Simulation summary

r²SCAN predicts that Ru2B (space group P-3m1) has a total magnetic moment per formula unit of 0.00 μB.
DFT-LDA predicts that MnAl (space group P4/mmm) (remark: other calculations of this phase find no net moment) has a net moment of 2.36 μB/formula unit.